Simulation summary

r2SCAN meta-GGA run on tetragonal SrCuGe3 (No. 107) finished: conventional cell volume (Z = 2) = 199.4 Å³
r²SCAN+U run on triclinic SrCa16Cu31O63F (No. 1) finished: unit cell volume = 1243 Å³, number of formula units Z = 1
DFT-LDA run on rhombohedral SrBi2S4 (No. 166) finished: cell volume V (hexagonal axes, 21 atoms) = 523.9 Å³
HISS run on cubic trimanganese silicide (No. 223) (remark: doubtful) finished: unit cell volume = 128.1 Å³, number of atoms in the cell = 8
PET-MAD-S 1.6 (machine-learned potential) run on rhombohedral WSiC2 (No. 160) finished: cell volume (hexagonal axes, 12 atoms) = 136.7 Å³
r²SCAN+rVV10 run on cubic magnesium peroxide finished: unit cell volume (Z = 4) = 112.0 Å³
PET-MAD-S 1.6 (machine-learned potential) run on tetragonal ScPdAuAg (No. 119) (remark: doubtful: it relaxed to a cell whose proportions differ from the given one's by over 8%) finished: unit cell volume (Z = 2) = 137.0 Å³
DFT (PBE) run on Ag6TeSe5 (P3m1) finished: cell volume = 323.3 Å³, number of atoms in the cell = 12, volume per atom = 26.94 Å³
PET-OMat-S (machine-learned potential) run on monoclinic TaVH (No. 8) finished: volume of the conventional unit cell (6 atoms) = 68.58 Å³
DFT (PBE) run on Fe2Co3 (I4/mmm) finished: volume of the conventional unit cell (Z = 2) = 112.3 Å³
r2SCAN meta-GGA run on monoclinic Ca2Y4HfTiP8 (No. 12) finished: unit cell volume (32 atoms) = 685.0 Å³, volume per atom = 21.41 Å³
r²SCAN+rVV10 run on zinc-blende beryllium polonide finished: cell volume (Z = 4) = 199.8 Å³
BLYP run on orthorhombic Ca2ZrSnO6 (No. 38) finished: unit cell volume (20 atoms) = 318.1 Å³, volume per atom = 15.90 Å³
DFT (PBE) run on monoclinic Ga6P5As (No. 5) finished: conventional cell volume = 511.0 Å³, number of formula units Z = 2
r2SCAN meta-GGA run on tetragonal GdRhTl5 (No. 123) finished: unit cell volume = 174.4 Å³, number of formula units Z = 1, volume per atom = 24.92 Å³
r²SCAN+U run on CeYbSi2O7 (C2) finished: unit cell volume = 295.2 Å³, number of formula units Z = 2, volume per atom = 13.42 Å³
DFT (PBE) run on rhombohedral sodium niobium oxide (No. 161) finished: conventional cell volume (hexagonal axes, 30 atoms) = 369.5 Å³, volume per atom = 12.32 Å³
optB88-vdW run on rhombohedral SrCaSSe (No. 160) finished: cell volume (hexagonal axes, 12 atoms) = 320.2 Å³
revTPSS run on cubic NbFeP (No. 216) finished: unit cell volume (12 atoms) = 167.2 Å³, volume per atom = 13.94 Å³
DFT (PBE) run on hexagonal YCo4Ni (No. 191) finished: unit-cell volume = 165.0 Å³, number of formula units Z = 2
DFT (PBEsol) run on Cd3S2Se (P63mc) finished: unit cell volume (Z = 2) = 309.7 Å³
DFT (PBE) run on monoclinic NbMo2Se4 (No. 12) finished: cell volume = 271.2 Å³, number of atoms in the cell = 14
r2SCAN meta-GGA run on triclinic La2TaNbO8 (No. 2) finished: cell volume (24 atoms) = 330.8 Å³
r²SCANh run on triclinic Ca4TiN4 (No. 2) finished: unit cell volume = 281.0 Å³, number of atoms in the cell = 18, volume per atom = 15.61 Å³